DFT results

At the HSE06 level, Ag₃CuSi₂Te₆ in P1, triclinic shows a calculated minimum vertical gap between the valence and conduction bands of 0.93 eV. At the r2SCAN level, Sc₃Se₂S₂ in C2/m, monoclinic shows a formation energy from the elements of -2.10 eV/atom.